First-principles data

cubic Eu2Pt in Fm-3m was studied in DFT-PBEsol, where its magnetic moment equals 4.66 μB/atom.
monoclinic Pd5Ge in C2/m (keeping the Ni5Ge lattice) was studied in hybrid DFT (HSE06), where its density of electronic states g(E) within roughly 0.2 eV on either side of the Fermi level equals 0.388 states/eV per atom.
orthorhombic GaVO4 in Cmcm (evaluated at temperature T = 600 K) was studied in DFT (r2SCAN), where its lattice thermal conductivity along the a axis within a single 100 nm grain equals 5.2 W m-1 K-1, its b-axis lattice thermal conductivity of a single 100 nm grain equals 4.1 W m-1 K-1 and its phonon thermal conductivity in the c direction inside one 100 nm grain equals 4.3 W m-1 K-1.
monoclinic Ba4YCo3O12 in Cm was studied in hybrid DFT (HSE06), where its maximum absolute local magnetic moment on Co (atomic-sphere integration) equals 1.68 μ_B and its maximum absolute local magnetic moment on O (atomic-sphere integration) equals 0.18 μ_B.